First-principles data

With r²SCAN, we obtain for V₃MoRu₂ (space group P4/mmm) a reflectance (450 nm) of 63 %, a reflectance (550 nm) of 61 %, a reflectance (633 nm) of 60 % and a reflectance (650 nm) of 60 %.
Calculations on PtGeSb (space group P2₁/c) with r²SCAN yield a reflectance (450 nm) of 57 %, a reflectance (550 nm) of 54 %, a reflectance (633 nm) of 50 % and a reflectance (650 nm) of 50 %.
With r²SCAN, we obtain for PrRhSi₂ (space group Cmcm) a reflectance (450 nm) of 41 %, a reflectance (550 nm) of 46 %, a reflectance (633 nm) of 45 % and a reflectance (650 nm) of 45 %.
Calculations on Sc₃MgO (space group Cm) with r²SCAN yield a reflectance (450 nm) of 46 %, a reflectance (550 nm) of 51 %, a reflectance (633 nm) of 54 % and a reflectance (650 nm) of 54 %.
With r²SCAN, we obtain for Mg₅PdAg₆ (space group Immm) a reflectance (450 nm) of 72 %, a reflectance (550 nm) of 64 %, a reflectance (633 nm) of 79 % and a reflectance (650 nm) of 82 %.
Calculations on PdAu2 (space group C2/m) with r²SCAN yield a reflectance (450 nm) of 52 %, a reflectance (550 nm) of 56 %, a reflectance (633 nm) of 60 % and a reflectance (650 nm) of 60 %.
With r²SCAN, we obtain for Ba₂LaRhO₆ (space group Fm3̄m) a reflectance (450 nm) of 12 %, a reflectance (550 nm) of 8 %, a reflectance (633 nm) of 31 % and a reflectance (650 nm) of 30 %.
Calculations on MgAg2Zn9 (space group R-3m) with r²SCAN yield a reflectance (450 nm) of 74 %, a reflectance (550 nm) of 70 %, a reflectance (633 nm) of 70 % and a reflectance (650 nm) of 71 %.
Calculations on LaY₄S₆ (space group Cmcm) with r²SCAN yield a reflectance (450 nm) of 12 %, a reflectance (550 nm) of 11 %, a reflectance (633 nm) of 42 % and a reflectance (650 nm) of 46 %.
With r²SCAN, we obtain for NbPd₂Pt (space group Pmmn) a reflectance (450 nm) of 59 %, a reflectance (550 nm) of 57 %, a reflectance (633 nm) of 56 % and a reflectance (650 nm) of 57 %.
With r²SCAN, we obtain for Ru2VIn (space group P4/mmm) a reflectance (450 nm) of 61 %, a reflectance (550 nm) of 57 %, a reflectance (633 nm) of 59 % and a reflectance (650 nm) of 59 %.
Calculations on Fe₅Rh₃ (space group Cmmm) with r²SCAN yield a reflectance (450 nm) of 58 %, a reflectance (550 nm) of 54 %, a reflectance (633 nm) of 55 % and a reflectance (650 nm) of 55 %.
Calculations on ZrNi₄Al (space group F4̄3m) with r²SCAN yield a reflectance (450 nm) of 56 %, a reflectance (550 nm) of 51 %, a reflectance (633 nm) of 55 % and a reflectance (650 nm) of 57 %.
Calculations on V4Mn5Al (space group P4/mmm) with r²SCAN yield a reflectance (450 nm) of 47 %, a reflectance (550 nm) of 47 %, a reflectance (633 nm) of 48 % and a reflectance (650 nm) of 49 %.
Calculations on Cu4SiP10 (space group R3m) with r²SCAN yield a reflectance (450 nm) of 40 %, a reflectance (550 nm) of 43 %, a reflectance (633 nm) of 41 % and a reflectance (650 nm) of 40 %.
With r²SCAN, we obtain for Sr₃Ag₄Sn₄ (space group Immm) a reflectance (450 nm) of 46 %, a reflectance (550 nm) of 43 %, a reflectance (633 nm) of 38 % and a reflectance (650 nm) of 38 %.